crystal, space group, system, method, remark, result
Hf₂GaSb₃ (hafnium gallium antimonide), P4̄m2, -, DFT-r2SCAN, -, worst-axis ρ0λ 74.9 ×10⁻¹⁶ Ω m²
WSiO5, C2/c, -, DFT-r2SCAN, has imaginary modes, ε∞ 4.39; refractive index 2.10; double refraction 0.392; normal-incidence reflectivity from ε∞ 0.125; electronic polarisability 11.2 Å³ per formula unit; maximum polar LO phonon wavenumber 1150 cm⁻¹
TiAlN (titanium aluminum nitride), I4̄m2, -, HISS, -, density of states within about 0.4 eV of the Fermi energy 0.331 states/eV per atom
PuZrAs₂ (plutonium zirconium arsenide), R3̄m, -, DFT-r2SCAN, -, nearest-neighbour Zr–As distance 2.76 Å; nearest-neighbour Pu–As distance 2.90 Å
GaGeSb, P3̄m1, holes in the valence band, r²SCAN + SOC, "The undoped crystal's own electrons and holes change the coefficient by 10 μV/K or more up to 10²⁰ per cm³ at 300 K, up to 10²⁰ at 600 K and up to 10²⁰ at 900 K, and the second set's often at heavier doping and lower temperature too. Those values hang on the overlap, and on giving electrons and holes the same relaxation time. r2SCAN can close a real gap", 900 K Seebeck coefficient when doped to 1e+18 carriers per cubic centimeter 0 μV K⁻¹; 900 K Seebeck coefficient when doped to 1e+19 carriers per cubic centimeter 2 μV K⁻¹; 900 K Seebeck coefficient when doped to 1e+20 carriers per cubic centimeter 28 μV K⁻¹; 900 K Seebeck coefficient when doped to 1e+21 carriers per cubic centimeter 71 μV K⁻¹
TaTe₂ (tantalum ditelluride), R3̄m, -, r²SCAN+rVV10, -, average Bader charge of Ta 1.31 e; average Bader charge of Te -0.66 e
YSc₂Te (yttrium scandium telluride), Cmcm, -, r²SCAN+rVV10, -, density of states at the Fermi energy 0.77 per eV per atom
intermetallic Ca₂MgPd₄Sn₃, P4̄m2, -, DFT-r2SCAN, -, nearest-neighbour Pd–Sn distance 2.60 Å; nearest-neighbour Mg–Pd distance 2.68 Å; nearest-neighbour Ca–Sn distance 3.38 Å
BaPtGeO6, P312, -, DFT-r2SCAN, -, linear pressure coefficient of Eg 18.6 meV/GPa; theoretical band gap volume deformation potential -1.77 eV; theoretical hydrostatic deformation potential of the lowest direct gap (dE/d ln V) -1.77 eV; slope of ln(magnetic moment) vs. ln(volume) 0.22; bulk modulus B 95.2 GPa
Ba3PtSe2, Immm, -, r²SCAN+rVV10, -, u_rms(Se) along a at 298 K 0.107 Å; root-mean-square displacement of selenium atoms along b at 298 K 0.105 Å; rms displacement of Se along c at 298 K 0.109 Å
intermetallic CdAgCu, I4mm, -, DFT-HSE06, -, minimum optical phonon frequency ω_min at the Γ point (imaginary modes negative) 108.0 cm⁻¹
crystalline TiV on amorphous Al2O3, -, -, DFT-r2SCAN, a learned potential made the glass; this method failed its lab check, "effective gate work function φm,eff 3.753 eV"
Cu₂HgGeSe₂Te₂, C2, "substitutional I impurity at the Te site (ITe), 1 in every 8 substituted", DFT-r2SCAN, -, substitution energy 0.46 eV
intermetallic IrRh₅Co₈, C2, -, MACE-MPA-0 (machine-learned potential), -, Voigt–Reuss–Hill shear modulus 113.5 GPa; modulus of elasticity (Hill average) 292.6 GPa; Γ-point frequency of the computational cell's topmost phonon branch 234.6 cm⁻¹; formation energy referenced to the Imm2 phases of Ir₃Co₄ and Rh₃Co₄ -1.636 meV atom⁻¹; Poisson's ratio (Voigt–Reuss–Hill average) 0.289; polycrystalline longitudinal sound velocity 5.885 km s⁻¹
NaPaSe2, R-3m, -, r²SCAN+rVV10, -, V/N 25.4 Å3/atom
Y₂ZnB₂ (yttrium zinc boride), Cmmm, -, DFT-r2SCAN, -, "Drude plasma energy ħΩ_p 4.59 eV; Fermi velocity vF (rms) 4.82 ×10⁵ m/s; resistivity–mean free path product (ρλ) 12.1 ×10⁻¹⁶ Ω m²; ωp,min 3.50 eV; maximum Drude plasma frequency 5.82 eV; best-axis ρλ 7.66 ×10⁻¹⁶ Ω m²"